First-principles data

Formula & Space group & System & Theory & Remark & Result & lab value \\
\hline
3C-SiC, doped with 10^18.05 cm⁻³ Ga, grown at 1800 °C with anion share 1 & - & - & r²SCAN & - & log10 p (cm^-3) 17.80; acceptor depth 0.123 eV; base-10 logarithm of the compensating charge per cubic centimeter 13.3 & - \\
KNaPb2O3 & C2 & - & HSE06 with spin-orbit coupling & - & α$_R$ (VBM, HSE06) 0.41 eV Å; overall uniaxial spin fraction at the conduction band minimum in HSE06 41 %; offset of the smallest direct gap above the band gap from the HSE06 hybrid functional with spin-orbit interaction 0.02 eV; overall single-axis fraction of the VBM spin texture (HSE06) 60 %; valley splitting at the valence band maximum (HSE06) 0.000 meV & - \\
BaAlSiH & P3m1 & ε_[0001] = -0.8%, uniaxial & PBEsol & - & polycrystalline transverse sound velocity 3.251 km s⁻¹; θ$_D$^el 391.8 K & - \\
cubic rubidium sulphide & - & - & r²SCAN+rVV10 & - & formation enthalpy -1.23 eV atom⁻¹ & formation enthalpy = -1.2 eV/atom (298 K) \\
HfPdPb & F$\bar{4}$3m & lattice parameters set to HfPdSn values & PBEsol & doubtful & computed VBM–CBM gap 0.30 eV & - \\
MgGeSe$_3$ & R$\bar{3}$ & - & PBEsol & - & bulk modulus 62 GPa & - \\
SmInO$_3$ & R$\bar{3}$ & - & PBEsol & - & ρ$_{calc}$ 7.37 g/cc & - \\
Ta$_2$WN$_3$ & P$\bar{6}$ & - & rVV10 & - & density of electronic states g(E) within roughly 0.2 eV on either side of the Fermi level 0.406 states/eV per atom & - \\
NaLi4N & R-3m & - & r2SCAN & - & ρ$_{calc}$ 0.99 g/cc; energy above the convex hull of competing phases 32 meV atom⁻¹; cohesive energy (E$_{coh}$) 2.29 eV atom⁻¹; total DOS at the Fermi energy 0.21 per eV per atom & - \\
δ-TiH2 & Fm-3m & - & PBEsol & - & density of electronic states g(E) within roughly 0.2 eV on either side of the Fermi level 0.563 states/eV per atom; mean Fermi speed 1.953 10⁵ m/s & - \\
Rb$_2$NbO$_2$(AsO$_4$) & P2$_1$/m & - & r2SCAN & - & total magnetic moment per atom 0.00 Bohr magnetons per atom & - \\
Sr$_2$CaMgSn$_2$ & P4$_2$/nmc & - & HSE06 & - & computed minimum direct band gap 0.72 eV & - \\
La$_2$CuGaO$_6$ & P2$_1$/c & - & r2SCAN & - & ρ$_{calc}$ 7.16 g/cc; energy above the convex hull of competing phases 36 meV atom⁻¹; cohesive energy (E$_{coh}$) 5.74 eV atom⁻¹ & - \\
CsKSn$_2$ & C2/c & - & r²SCAN+rVV10 & - & volume per atom 43.4 Å³ per atom & - \\
MoCl3 & P63/mcm & - & r²SCAN+U+rVV10 & - & energy of the lowest non-ferromagnetic order relative to the ferromagnetic state -144.5 meV per magnetic atom & - \\
Na$_4$P$_2$O$_7$ & P2$_1$2$_1$2$_1$ & - & r2SCAN & - & ρ$_{calc}$ 2.63 g/cc; energy above the convex hull of competing phases -17 meV atom⁻¹; cohesive energy (E$_{coh}$) 4.80 eV atom⁻¹ & density = 2.53 g/cm³ (298 K) \\